crystal & symmetry & case & theory & result \\
\hline
Sn2SeTe & Cm & -1% uniaxial strain along [100] & r²SCAN+rVV10 & first-shell Te bond distance (max.) 3.393 Å; mean ε$_{trans}$ 0.159 % \\
zirconium titanium vanadium germanide Zr$_3$TiV$_4$Ge$_4$ & I4mm & - & LDA & average DOS within approximately ±0.4 eV of the Fermi level 0.555 states/eV per atom \\